First-principles data

NaTl2YF6 (C2/m) was studied in r²SCAN, where its per-atom electron population of the occupied F(2p) states equals 5.6 and its barycentre of the filled part of the F 2p band referenced to the valence band edge E_v equals -2.03 eV.
C4H6K2MoO11 (P2_1, no. 4) was studied in r2SCAN+U+rVV10, where its per-atom electron population of the occupied C(2p) states equals 2.2, its barycentre of the filled part of the C 2p band referenced to the valence band edge E_v equals -5.70 eV, its per-atom electron population of the occupied O(2p) states equals 4.6 and its barycentre of the filled part of the O 2p band referenced to the valence band edge E_v equals -3.65 eV.
Within r²SCAN, Pt2ScSi2 (C2/m, no. 12) is found to have a per-atom electron population of the occupied Sc(3d) states of 1.8, a band center ε_3d − E_F of occupied Sc states of -2.45 eV, a per-atom electron population of the occupied Pt(5d) states of 9.0, a band center ε_5d − E_F of occupied Pt states of -4.64 eV, a per-atom electron population of the occupied Si(3p) states of 3.0 and a band center ε_3p − E_F of occupied Si states of -4.55 eV.
Within r²SCAN, SnRhFeHf (F-43m, no. 216) is found to have a per-atom electron population of the occupied Hf(5d) states of 3.1, a band center ε_5d − E_F of occupied Hf states of -2.81 eV, a per-atom electron population of the occupied Fe(3d) states of 6.9, a band center ε_3d − E_F of occupied Fe states of -1.72 eV, a per-atom electron population of the occupied Rh(4d) states of 8.4 and a band center ε_4d − E_F of occupied Rh states of -3.07 eV.
Rb6I3BrCl2 (C2/m) was studied in r2SCAN+rVV10, where its per-atom electron population of the occupied Cl(3p) states equals 5.8 and its barycentre of the filled part of the Cl 3p band referenced to the valence band edge E_v equals -1.49 eV.
Rb2CdCr2O8·2H2O (P-1, no. 2) was studied in r²SCAN, where its per-atom electron population of the occupied O(2p) states equals 4.8, its barycentre of the filled part of the O 2p band referenced to the valence band edge E_v equals -2.14 eV, its per-atom electron population of the occupied H(1s) states equals 0.3 and its barycentre of the filled part of the H 1s band referenced to the valence band edge E_v equals -6.90 eV.
PtPd6Fe2 (P2_1/c, no. 14) was studied in r²SCAN, where its per-atom electron population of the occupied Fe(3d) states equals 6.3, its band center ε_3d − E_F of occupied Fe states equals -3.91 eV, its per-atom electron population of the occupied Pd(4d) states equals 9.3, its band center ε_4d − E_F of occupied Pd states equals -2.81 eV, its per-atom electron population of the occupied Pt(5d) states equals 9.1 and its band center ε_5d − E_F of occupied Pt states equals -2.96 eV.
Within r²SCAN, Ag4Sc2YSi4 (Immm, no. 71) is found to have a per-atom electron population of the occupied Si(3p) states of 3.4 and a band center ε_3p − E_F of occupied Si states of -3.22 eV.
Y2Pt4AlSn3 (P-4m2) was studied in r²SCAN, where its per-atom electron population of the occupied Y(4d) states equals 2.0, its band center ε_4d − E_F of occupied Y states equals -2.40 eV, its per-atom electron population of the occupied Pt(5d) states equals 9.1, its band center ε_5d − E_F of occupied Pt states equals -3.74 eV, its per-atom electron population of the occupied Al(3p) states equals 2.2 and its band center ε_3p − E_F of occupied Al states equals -3.59 eV.
Within r²SCAN, AgPd5Sc3 (P6_3/mcm, no. 193) is found to have a per-atom electron population of the occupied Sc(3d) states of 1.7, a band center ε_3d − E_F of occupied Sc states of -2.79 eV, a per-atom electron population of the occupied Pd(4d) states of 9.3, a band center ε_4d − E_F of occupied Pd states of -3.41 eV, a per-atom electron population of the occupied Ag(4d) states of 9.8 and a band center ε_4d − E_F of occupied Ag states of -5.13 eV.
Within r²SCAN, Zn5Ni5Sr2 (Pmmm, no. 47) is found to have a per-atom electron population of the occupied Ni(3d) states of 9.1, a band center ε_3d − E_F of occupied Ni states of -1.59 eV, a per-atom electron population of the occupied Zn(3d) states of 10 and a band center ε_3d − E_F of occupied Zn states of -7.48 eV.
U2BaCs2O7 (I4/mmm, no. 139) was studied in r2SCAN+U, where its per-atom electron population of the occupied Cs(5p) states equals 5.9, its barycentre of the filled part of the Cs 5p band referenced to the valence band edge E_v equals -8.17 eV, its per-atom electron population of the occupied Ba(5p) states equals 5.9, its barycentre of the filled part of the Ba 5p band referenced to the valence band edge E_v equals -12.07 eV, its per-atom electron population of the occupied U(6d) states equals 1.6 and its barycentre of the filled part of the U 6d band referenced to the valence band edge E_v equals -3.77 eV.